Calculations on F7 Fe1 Tl1 Zr1 (space group No. 63) with DFT-r2SCAN (remark: another spin order may be lower) yield a net moment per formula unit of 4.0 μB.
With HSEsol, we obtain for Be8 Mg3 Sn1 Te12 (space group No. 1) a M_tot of 0.00 μB per formula unit.
Calculations on Lu2PtGe (space group P21/m) with DFT-r2SCAN yield a net magnetic moment of 0.00 μB per formula unit.
Calculations on Fe1 O4 Ti1 Zn1 (space group No. 91) with DFT-r2SCAN yield a magnetic moment per formula unit of 0.00 μB.
With DFT-r2SCAN, we obtain for H6 Ir1 Li1 Mg1 (space group No. 215) a total spin moment of 0.00 μB/formula unit.
Calculations on Ba1 Cu1 La1 Se2 Te1 (space group No. 63) with DFT-HSE06 yield a total magnetic moment of 0.00 μB/formula unit.
Calculations on B6 P1 (space group No. 166) with DFT-r2SCAN yield a total spin moment per formula unit of 0.00 μB.
With DFT-PBEsol, we obtain for Ga2 Ge2 O7 (space group No. 12) a net moment of 0.00 μB/formula unit.
Calculations on Fe2 Mn1 Pd1 (space group No. 119) with DFT-r2SCAN yield a net magnetic moment of 9.8 μB/formula unit.
Calculations on Be1 Ge2 N4 Zn1 (space group No. 7) with DFT-r2SCAN yield a magnetic moment per formula unit of 0.00 μB.
Calculations on Ir1 Mo1 Os8 (space group No. 38) with DFT-r2SCAN yield a total spin moment of 0.00 μB per formula unit.
Calculations on Ca1 Cu1 F1 Te1 (space group No. 129) with DFT-r2SCAN yield a net moment per formula unit of 0.00 μB.
With DFT-r2SCAN, we obtain for Au1 Cd1 Cu1 S2 Se2 Si1 (space group No. 4) a net moment of 0.00 μB/formula unit.
With DFT-HSE06, we obtain for C4 Hg1 N4 Ni1 S4 (space group No. 82) (remark: another spin order may be lower) a net moment m per formula unit of 2.00 μ_B.
With DFT-PBEsol, we obtain for As6 Ca20 Hg1 Pb1 Se18 Sn6 (space group No. 162) a net moment of 0.00 μB/formula unit.
Calculations on As1 Cu1 Na2 (space group No. 63) with HSEsol yield a magnetic moment of 0.00 μB/formula unit.
With r2SCAN+rVV10, we obtain for Sb1 Se4 U1 (space group No. 12) a total magnetic moment of 0.00 μB/formula unit.
Calculations on Sc1 Se3 Y1 (space group No. 43) with r2SCAN+rVV10 yield a magnetic moment per formula unit of 0.00 μB.
Calculations on As1 Cd1 Li1 S1 Sr1 (space group No. 164) with r2SCAN+rVV10 yield a total spin moment of 0.00 μB/formula unit.
Calculations on Bi1 Cd2 Pb3 (space group No. 141) with DFT-r2SCAN yield a net magnetic moment of 0.00 μB per formula unit.
With DFT-r2SCAN, we obtain for Cu2 La1 O6 Sr1 (space group No. 123) a total spin moment per formula unit of 0.00 μB.
With HISS, we obtain for Co1 Ni3 Ru3 (space group No. 44) (remark: another spin order may be lower) a magnetic moment per formula unit of 6.77 μB.
Calculations on Al6 Ti1 W1 (space group No. 123) with DFT-r2SCAN yield a total magnetic moment per formula unit of 0.00 μB.
Calculations on ZrRuMnAl (space group F-43m) with DFT (LDA) (remark: another spin order may be lower) yield a magnetic moment of 1.87 μB/formula unit.
Calculations on ScZr5N4 (space group C2/m) with DFT-PBEsol yield a total spin moment per formula unit of 0.00 μB.
Calculations on B1 Ir3 La1 (space group No. 187) with DFT-PBEsol yield a net moment per formula unit of 0.00 μB.
With r2SCAN+U+rVV10, we obtain for WMo7Br16Cl8 (space group Cm) a net magnetic moment of 0.00 μB per formula unit.
Calculations on C1 Sc3 Si1 (space group No. 63) with DFT-r2SCAN yield a total magnetic moment of 1.17 μB per formula unit.
Calculations on rock-salt MnO (space group Fm-3m) with PBE+U (remark: not the ground state) yield a total spin moment of 5.0 μB per formula unit.
With r2SCAN+rVV10, we obtain for O4 Sb2 Zn1 (space group No. 62) a total magnetic moment per formula unit of 0.00 μB.
Calculations on Ni1 Sc2 Y1 (space group No. 63) with DFT-r2SCAN yield a total magnetic moment of 1.13 μB/formula unit.
Calculations on C2 Fe1 Mn1 O6 (space group No. 148) with DFT-PBE (remark: another spin order may be lower) yield a M_tot of 9.0 μB per formula unit.